ordered MgSe0.25Te0.75 (#121) by PET-OMAD-S (machine-learned potential) -> lowest optical phonon at the zone centre (negative if imaginary) 45.36 cm⁻¹
V2Ru3 (I4/mmm) by PET-OMat-S (machine-learned potential) -> lowest optical phonon at the zone centre (negative if imaginary) 70.68 cm⁻¹
TiCu2Si (P4/mmm) by DFT (PBEsol) -> lowest optical phonon at the zone centre (negative if imaginary) 128.6 cm⁻¹
Ga2InAsSb2 (#44) by DFT (r2SCAN) -> lowest optical phonon at the zone centre (negative if imaginary) 47.37 cm⁻¹
HfS2 (#166) by rVV10 -> lowest optical phonon at the zone centre (negative if imaginary) 133.2 cm⁻¹, mean lattice thermal conductivity at 300 K 9.249 W/(m K), lattice thermal conductivity across the c axis at 300 K 12.65 W/(m K), mean lattice thermal conductivity at 300 K with a single isotope of each element 9.292 W/(m K)
LuScIn2N4 (#139), 8 GPa by DFT (PBEsol) -> lowest optical phonon at the zone centre (negative if imaginary) 115.7 cm⁻¹
GeBi2Te4 (R-3m), +1.5% uniaxial strain along [1-100] by DFT (LDA) -> lowest optical phonon at the zone centre (negative if imaginary) 29.61 cm⁻¹
B2 PdAl (#221), (001) in-plane biaxial strain of +1.2% by PET-MAD-S 1.6 (machine-learned potential) -> lowest optical phonon at the zone centre (negative if imaginary) 230.8 cm⁻¹